Computed values

Formula, Symmetry, Theory, Result
Ti2VO5, C2/c, r2SCAN+U, modulus of the vanadium nuclear quadrupole coupling e²Qq/h 2.19 MHz; highest NQR transition frequency for V 0.436 MHz
MgSn, R-3m, r²SCAN, imaginary part of the interband dielectric function at 3 eV 19; imaginary part of the interband dielectric function at 5 eV 2.8